Task: estimate the r2SCAN result for L21 ScAu2In.
Answer: magnetic moment per formula unit 0.00 μB

Q: What does HSE06 give for the calcium manganese bismuth bromide CaMnBiBr in Pmm2, #25 (remark: not the ground state)?
A: The magnetic moment per formula unit is 5.0 μB.

Task: estimate the PBEsol result for NiTe2 (nickel ditelluride) in Pnma, #62.
Answer: magnetic moment per formula unit 0.00 μB

Q: What does r2SCAN give for BaLaSn2 in Cmcm?
A: The magnetic moment per formula unit is 0.00 μB.

Q: What does PBEsol give for Ni3InSn2 in P6/mmm?
A: The magnetic moment per formula unit is 0.00 μB.

Q: What does r2SCAN+rVV10 give for 3R-ZIS?
A: The magnetic moment per formula unit is 0.00 μB.

Q: What does r2SCAN give for the nickel indium rhodium oxide Ni3In2Rh3O12 in R3, #146?
A: The magnetic moment per formula unit is 3.0 μB.

Task: estimate the optB88-vdW+SOC result for the iron nickel sulfide FeNi3S4 in P-43m, #215.
Answer: magnetic moment per formula unit 0.55 μB